Simulation summary

According to r2SCAN, orthorhombic SnPt2Mg6 [Immm, no. 71] has a unit cell volume of 739.8 Å³ and a number of formula units Z of 4.

At the PET-MAD-S 1.6 (machine-learned potential) level, cubic GaAuRb2H6 [Fm-3m, no. 225] shows a unit cell volume (40 atoms) of 503.3 Å³ and a volume per atom of 12.58 Å³.

At the MACE-MPA-0 (machine-learned potential) level, cubic Cr4NbTi [F-43m, no. 216] shows a unit cell volume (Z = 4) of 331.0 Å³.

According to r2SCAN, rhombohedral Ru3TiBa4O12 [R-3m, no. 166] has a unit cell volume (hexagonal axes, 60 atoms) of 809.6 Å³.

At the r2SCAN+rVV10 level, trigonal CuGeSbTe [P3m1, no. 156] shows a unit cell volume of 107.1 Å³, a number of formula units Z of 1 and a volume per atom of 26.78 Å³.

At the optB86b-vdW level, NOCl [P21/c] shows a unit cell volume (12 atoms) of 225.4 Å³.

According to PBEsol+SOC, tetragonal HgCdBe2Se4 [I-4, no. 82] has a unit cell volume of 347.0 Å³ and a number of atoms in the cell of 16.

At the r2SCAN+rVV10 level, monoclinic C4H10HgS2 [C2/c, no. 15] shows a unit cell volume (Z = 4) of 710.6 Å³.

According to r2SCAN+rVV10, Be2GaAsTe2 [Imm2] has a unit cell volume (12 atoms) of 269.2 Å³ and a volume per atom of 22.43 Å³.

According to PBEsol, orthorhombic Al3Ga5Sb4As4 [Amm2, no. 38] has a unit cell volume of 821.3 Å³ and a number of formula units Z of 2.

At the r2SCAN level, tetragonal Bi2Fe [I4/mcm, no. 140] shows a unit cell volume of 282.5 Å³ and a number of atoms in the cell of 12.

At the r2SCAN level, CsMnFe3F12 [R3m] shows a unit cell volume (hexagonal axes, Z = 3) of 859.4 Å³.

At the HISS+SOC level, triclinic GaHg2CuTe2SeS [P1, no. 1] shows a unit cell volume of 214.6 Å³ and a number of atoms in the cell of 8.

According to PET-MAD-S 1.6 (machine-learned potential), MgCd3 [Pmmn] has a unit cell volume of 167.4 Å³ and a number of atoms in the cell of 8.

According to r2SCAN, trigonal Al2GaB3As6 [P3m1, no. 156] has a unit cell volume of 217.9 Å³, a number of atoms in the cell of 12 and a volume per atom of 18.16 Å³.

According to MACE-MPA-0 (machine-learned potential), rhombohedral InLuC3N6 [R3, no. 146] has a unit cell volume (hexagonal axes) of 491.5 Å³, a number of formula units Z of 3 and a volume per atom of 14.90 Å³.

According to LAK, tetragonal CuBaTeF [P4/nmm, no. 129] has a unit cell volume (8 atoms) of 192.6 Å³.

According to r2SCAN+SOC, monoclinic Zn2CdMgS4 [Cm, no. 8] has a unit cell volume of 346.8 Å³, a number of atoms in the cell of 16 and a volume per atom of 21.68 Å³.

At the GAM level, tetragonal Zn3Cd2Te5 [I-4m2, no. 119] shows a unit cell volume of 685.0 Å³ and a number of formula units Z of 2.

According to revPBE, Zn3S2Se [Imm2] has a unit cell volume of 261.5 Å³ and a number of formula units Z of 2.

According to SevenNet-0 (machine-learned potential), orthorhombic HfZrGeSiO8 [Pmmm, no. 47] has a unit cell volume of 133.4 Å³ and a number of formula units Z of 1.

At the PBEsol level, tetragonal AlLaBi2O6 [P4/mmm, no. 123] shows a unit cell volume of 142.4 Å³ and a number of atoms in the cell of 10.

At the PBEsol level, hcp Er (remark: not the ground state) shows a unit cell volume (2 atoms) of 61.31 Å³ and a volume per atom of 30.66 Å³.

According to PBE, monoclinic MnRbF4 [P21/c, no. 14] has a unit cell volume of 198.0 Å³ and a number of formula units Z of 2.

At the HISS+SOC level, Li2Ga2SeS3 [C2] shows a unit cell volume (16 atoms) of 327.9 Å³.

According to LDA, In2Al2PAs3 [R3m] has a unit cell volume (hexagonal axes) of 581.6 Å³, a number of formula units Z of 3 and a volume per atom of 24.23 Å³.

At the r2SCAN level, tetragonal Fe2GaV [P4/mmm, no. 123] shows a unit cell volume (4 atoms) of 45.65 Å³.

According to r2SCAN, Ta3NbO10 [Cm] has a unit cell volume of 386.3 Å³, a number of formula units Z of 2 and a volume per atom of 13.80 Å³.

According to r2SCAN, Sc2Ir2GeSi [Pmc21] has a unit cell volume of 195.5 Å³, a number of formula units Z of 2 and a volume per atom of 16.29 Å³.

At the LDA level, hexagonal HfSiC2 [P63mc, no. 186] shows a unit cell volume of 101.6 Å³ and a number of atoms in the cell of 8.

At the r2SCAN level, NbPtGe [Pnma] shows a unit cell volume of 192.4 Å³ and a number of atoms in the cell of 12.

At the r2SCAN-L level, KLiTlSb [R3m] shows a unit cell volume (hexagonal axes) of 388.3 Å³ and a number of atoms in the cell of 12.